formula	symmetry	method	remark	result
AgGaGeSe₄	No. 82	DFT-r2SCAN	-	unit cell volume 356.9 Å³; number of atoms in the cell 14; volume per atom 25.49 Å³
Cu₂TeS₃	No. 9	HSEsol	-	unit cell volume 469.4 Å³; number of formula units Z 4
Ti₅Ni₃	No. 123	DFT-r2SCAN	-	unit cell volume (8 atoms) 113.9 Å³
θ-TaN	-	DFT-r2SCAN	-	unit cell volume (2 atoms) 21.54 Å³
Tl₂Te₃	No. 9	BLYP	it relaxed far from the starting structure	unit cell volume (20 atoms) 908.2 Å³
Cd3IrAu2	P4/mmm	DFT-PBEsol	doubtful: it relaxed to a cell whose proportions differ from the given one's by over 8%	unit cell volume (Z = 1) 104.6 Å³
Al₄BAs₅	No. 160	DFT (LDA)	-	unit cell volume (hexagonal axes, 30 atoms) 616.2 Å³; volume per atom 20.54 Å³
Mo₅Se₆Cl₆	No. 157	r2SCAN+rVV10	-	unit cell volume 366.9 Å³; number of atoms in the cell 17; volume per atom 21.58 Å³